Calculated properties

compound, symmetry, theory, remark, result
LaEuGe2O7, C2, r2SCAN, -, magnetic moment per formula unit 6.00 μB
Fe1 Pb2 Se6 Ta1, Fm-3m, PBE, another spin order may be lower, net moment per formula unit 4.15 μB
As4 I1 Na1 O6, P6/mmm, optB86b-vdW, -, total moment μ_tot 0.00 μB per formula unit
Ag1 Co1, R-3m, rSCAN, another spin order may be lower, total moment μ_tot 1.86 μB per formula unit
K2 Sn1 Te4 U1, P2/m, r2SCAN+rVV10, -, net magnetic moment 0.00 μB per formula unit
As2 Au15 Ba2, R-3m, r2SCAN, -, total spin moment 0.00 μB/formula unit
Gd2Rh6B, Fm-3m, r2SCAN, -, magnetic moment 14.16 μB/formula unit
Mo1 Nb2 O6, P4_2/mnm, r2SCAN, -, total magnetic moment per formula unit 0.00 μB
Cs2 O2 Pt1, Cmcm, PBE, -, total spin moment per formula unit 0.00 μB
PaMoO5, C2/c, HSE06, -, total magnetic moment per formula unit 0.00 μB
Al1 Si1 Y1 Zn1, Pmmm, r2SCAN, -, total moment μ_tot 0.00 μB per formula unit
Be2 Cl1 P1, Pna2_1, r2SCAN+rVV10, -, net moment m per formula unit 0.00 μ_B
Gd3 Hf3 O11 Y1, P1, r2SCAN, the magnetic order is undecided, magnetic moment 7.00 μB/formula unit
Al2 O4 Sn1, Ama2, r2SCAN, -, net moment per formula unit 0.00 μB
Cu3Ga4AlO12, R3, r2SCAN, the magnetic order is undecided, net moment per formula unit 2.0 μB
Cd1 Pt1 Zr6, Pm-3, r2SCAN, -, total magnetic moment 0.00 μB/formula unit
Co2 Fe1 Pd2 Pt4, Cm, r2SCAN, another spin order may be lower, net moment per formula unit 9.40 μB
AgNiRhCl6, P-31m, OFR2, another spin order may be lower, net magnetic moment 2.00 μB per formula unit
Rb4AsTe4, P3, r2SCAN+rVV10, -, net magnetic moment 0.00 μB per formula unit
Hf2 N2 Se1, Immm, r2SCAN, -, magnetic moment per formula unit 0.00 μB
B2 C2 Mn1 Ni3, P-6m2, PBEsol, another spin order may be lower, total moment μ_tot 0.93 μB per formula unit
RbLa2CuS6, C2/c, r2SCAN+rVV10, -, magnetic moment 0.00 μB/formula unit
Al1 I4 Tl1, P2_1/c, HSEsol, -, total spin moment 0.00 μB/formula unit
Ca1 I1 O6 Rb3, R-3c, r2SCAN, -, total magnetic moment per formula unit 0.00 μB
Hf2ZrV2O10, R3m, vdW-DF, another spin order may be lower, total moment μ_tot 2.00 μB per formula unit
Sc5 Se2, C2/c, r2SCAN, -, magnetic moment 0.00 μB per formula unit
C1 La1 N2 O2 Y1, P2/m, r2SCAN+rVV10, -, net moment m per formula unit 0.00 μ_B
C2 Mg1 Si2, P6_3/mmc, HSE06, -, total magnetic moment 0.00 μB per formula unit
MoReTe4, P-6m2, rVV10, -, total spin moment per formula unit 0.48 μB
As1 B2 Mn5, I4/mcm, r2SCAN, -, total magnetic moment per formula unit 11.11 μB
Ag1 F2 Rb1, Pmmn, r2SCAN, -, net moment 0.00 μB/formula unit
Co1 Ni2 Zn1, P4/mmm, r2SCAN, -, net moment per formula unit 0.00 μB